Cs2FeSe2 (Ibam) / PBEsol+DMFT / largest lasting magnetic moment of any d shell in the paramagnetic regime 3.790 Bohr magnetons / largest unscreened (instantaneous) d-shell local moment 3.822 Bohr magnetons
Ag3VSe4 (P-43m) / PBEsol+DMFT / largest lasting magnetic moment of any d shell in the paramagnetic regime 0.110 Bohr magnetons / largest unscreened (instantaneous) d-shell local moment 1.746 Bohr magnetons
NiAsS (Pmn21) / PBEsol+DMFT / largest lasting magnetic moment of any d shell in the paramagnetic regime 0.141 Bohr magnetons / largest unscreened (instantaneous) d-shell local moment 1.056 Bohr magnetons / quasiparticle mass enhancement 1.269